Simulation summary

crystal	symmetry	functional	remark	result
Sr3SnO4	No. 217	r2SCAN meta-GGA	-	volume of the unit cell 1103 Å³; number of atoms in the cell 64; volume per atom 17.24 Å³
ZrTiV3Pt	No. 160	r²SCAN+rVV10	-	volume of the unit cell (hexagonal axes, 18 atoms) 282.1 Å³
NbWMo2	No. 44	PET-OMAD-S (machine-learned potential)	-	volume of the unit cell 127.2 Å³; number of atoms in the cell 8
AgCu2Sn	F-43m	DFT (PBE)	-	volume of the unit cell 263.0 Å³; number of formula units Z 4; volume per atom 16.44 Å³
MnNiZn6	I4/mmm	PET-OMat-S (machine-learned potential)	doubtful	volume of the unit cell 210.2 Å³; number of formula units Z 2
Li5N2H	Imm2	r2SCAN meta-GGA	-	volume of the unit cell (Z = 2) 173.0 Å³
Al2PN	P-4m2	RPBE	-	volume of the unit cell (Z = 1) 61.29 Å³
ScCu2Co	No. 123	SevenNet-l3i5 (machine-learned potential)	-	volume of the unit cell (4 atoms) 54.47 Å³; volume per atom 13.62 Å³
Sr2BrCl3	No. 115	DFT-LDA	-	volume of the unit cell 164.4 Å³; number of atoms in the cell 6; volume per atom 27.40 Å³
GaAlP2	R3m	WC	-	volume of the unit cell (hexagonal axes) 246.6 Å³; number of formula units Z 3
Ca2Co3Pt	R-3m	DFT (PBEsol)	-	volume of the unit cell (hexagonal axes) 282.9 Å³; number of atoms in the cell 18
Co3Ga	No. 221	OFR2	-	volume of the unit cell 44.32 Å³; number of atoms in the cell 4
IrGaGe	No. 216	r2SCAN meta-GGA	-	volume of the unit cell 205.1 Å³; number of atoms in the cell 12
Bi12TiO20	No. 197	r2SCAN meta-GGA	-	volume of the unit cell 1066 Å³; number of atoms in the cell 66
Li3AgTe	No. 176	DFT (PBEsol)	-	volume of the unit cell 216.7 Å³; number of atoms in the cell 10; volume per atom 21.67 Å³
Y2O	No. 70	HSE12	-	volume of the unit cell (Z = 8) 482.1 Å³
In6GaAlP8	No. 6	DFT (PBEsol)	-	volume of the unit cell (16 atoms) 385.0 Å³
orthorhombic zinc monoantimonide	No. 61	HSE06 hybrid DFT	-	volume of the unit cell 394.7 Å³; number of atoms in the cell 16
NbS3 (niobium trisulfide)	No. 63	r²SCAN+D3(BJ)	-	volume of the unit cell (16 atoms) 291.9 Å³
BaTe3 (barium tritelluride)	No. 113	HSEsol	-	volume of the unit cell (Z = 2) 271.0 Å³
AlReO4	No. 65	r2SCAN meta-GGA	-	volume of the unit cell 235.0 Å³; number of formula units Z 4
Sc3FeRu4	No. 123	r2SCAN meta-GGA	-	volume of the unit cell 123.8 Å³; number of atoms in the cell 8
Zr2Pt2GeSi	No. 160	DFT (PBEsol)	-	volume of the unit cell (hexagonal axes) 340.8 Å³; number of formula units Z 3
Mo2Pt	C2/m	r2SCAN meta-GGA	-	volume of the unit cell (Z = 10) 462.3 Å³
SnSi2Ge3	No. 20	PET-MAD-S 1.6 (machine-learned potential)	-	volume of the unit cell 565.7 Å³; number of atoms in the cell 24; volume per atom 23.57 Å³
Ni3CuAl2	No. 123	HSE06 hybrid DFT	-	volume of the unit cell 69.10 Å³; number of atoms in the cell 6; volume per atom 11.52 Å³
Pb2YNbO6	No. 12	DFT (PBEsol)	-	volume of the unit cell 281.9 Å³; number of formula units Z 2
VMoPt4	P4/mmm	r2SCAN meta-GGA	-	volume of the unit cell 89.52 Å³; number of atoms in the cell 6
RhPt3	Pm-3m	LAK	-	volume of the unit cell 62.60 Å³; number of atoms in the cell 4
SiBr3 (hexabromodisilane)	No. 148	PET-OMAD-S+D3(BJ) (machine-learned potential)	-	volume of the unit cell (hexagonal axes, 24 atoms) 729.2 Å³
SrCd2F6	C2/m	DFT (PBEsol)	-	volume of the unit cell 307.1 Å³; number of atoms in the cell 18
PtCoOSe	No. 160	MACE-MPA-0 (machine-learned potential)	doubtful: it relaxed to a cell whose proportions differ from the given one's by over 8%	volume of the unit cell (hexagonal axes) 178.4 Å³; number of formula units Z 3; volume per atom 14.87 Å³